Crystal & Symmetry & Case & Method & Remark & Result \\
\hline
Ti4O & Pm-3m & on the lattice of Zr4O & DFT-HSE06 & - & min. optical phonon freq. at Γ (imag. as negative) -94.06 cm^-1 \\
CaAgSb & F-43m & - & DFT-r2SCAN & - & min. optical phonon freq. at Γ (imag. as negative) 116.8 cm^-1 \\
WGe2 & I4/mmm & -1% biaxial strain in the (001) plane & DFT-r2SCAN & - & min. optical phonon freq. at Γ (imag. as negative) 177.1 cm^-1 \\
Nb4V2Mo3 & P-3m1 & - & PET-OMat-S (machine-learned potential) & - & min. optical phonon freq. at Γ (imag. as negative) 109.3 cm^-1 \\
magnesium tin bromide MgSnBr$_6$ & R$\bar{3}$, rhombohedral & biaxial ε$_∥$ = +3%, (0001) plane & DFT-PBEsol & - & min. optical phonon freq. at Γ (imag. as negative) 46.68 cm^-1 \\
Au2CdSiS3Te & Cm & - & DFT-PBEsol & doubtful: it relaxed to a cell whose proportions differ from the given one's by over 8% & min. optical phonon freq. at Γ (imag. as negative) 28.77 cm^-1 \\
Th$_2$P$_2$Se & P$\bar{3}$m1, trigonal & - & LDA+SOC & - & min. optical phonon freq. at Γ (imag. as negative) 75.57 cm^-1 \\
Cu3Sn & Pm-3m & - & DFT-r2SCAN & - & min. optical phonon freq. at Γ (imag. as negative) 109.4 cm^-1 \\
titanium indium sulfide Ti$_2$InS & R3m, rhombohedral & - & PET-MAD-S 1.6 (machine-learned potential) & - & min. optical phonon freq. at Γ (imag. as negative) 71.71 cm^-1 \\
ordered Hg$_{0.6}$Zn$_{0.4}$Se & Imm2, orthorhombic & - & DFT-r2SCAN & - & min. optical phonon freq. at Γ (imag. as negative) 17.92 cm^-1; average κ$_L$ at room temperature 0.841 W/(m·K); average lattice thermal conductivity of the isotopically pure crystal at room temperature 0.845 W/(m·K) \\
copper mercury lead sulfide Cu$_2$HgPbS$_4$ & I$\bar{4}$2m, tetragonal & biaxial ε$_∥$ = +1%, (001) plane & DFT-HSE06 & - & min. optical phonon freq. at Γ (imag. as negative) 46.93 cm^-1 \\
NaH$_2$I & P2$_1$/m, monoclinic & - & HSE06+D3 & - & min. optical phonon freq. at Γ (imag. as negative) -90.19 cm^-1 \\
In3P2As & Pmm2 & - & DFT-r2SCAN & - & min. optical phonon freq. at Γ (imag. as negative) 44.87 cm^-1; average κ$_L$ at room temperature 34.33 W/(m·K); average lattice thermal conductivity of the isotopically pure crystal at room temperature 34.43 W/(m·K) \\
spinel MgTi$_2$O$_4$ & - & uniaxially strained by +2% along [001], zero transverse strain & GFN1-xTB (tight binding) & - & min. optical phonon freq. at Γ (imag. as negative) 65.73 cm^-1 \\
YCuInAl$_4$ intermetallic & P4/mmm, tetragonal & - & DFT-PBEsol & - & min. optical phonon freq. at Γ (imag. as negative) 91.40 cm^-1; e-ph resistivity at room temperature (I ∥ ab) 15.60 uOhm cm; ρ$_c$ (phonon-limited, 300 K) 24.46 uOhm cm; EPC constant λ 0.422; mean free path l$_e$ of conduction electrons at room temperature 8.187 nm \\
rubidium sodium cadmium fluoride RbNaCdF$_6$ & P312, trigonal & - & DFT-PBEsol & doubtful: a missing or small moment may come from starting with too little spin, or none & min. optical phonon freq. at Γ (imag. as negative) 43.41 cm^-1 \\